compound	space group	system	functional	remark	metastable (-4/-5) level relative to the valence band maximum [eV]
HfO2	Pca21	Mg on Hf's site next to Ta on Hf's site	DFT (r2SCAN)	some electrons of Mg_Hf–Ta_Hf(-5) may be the host's own; Mg_Hf–Ta_Hf(-5) may not be converged	4.65